According to r2SCAN+U, a (111)-oriented Fe4O9Sr3 surface (No. 204) has a surface energy per unit area of 1.03 J m-2.
At the r2SCAN level, a (10-10)-oriented Ru2Zr surface (No. 194) shows a surface energy per unit area of 2.64 J m-2.
According to r2SCAN, the (102) surface of Tb3NiSi2 (Pnma) has a surface energy per unit area of 1.29 J m-2.
According to PET-OMat-S (machine-learned potential), a (010)-oriented AlRu3Sc2 surface (No. 65) (film thickness 6.6 Å) has a surface energy per unit area of 1.75 J m-2.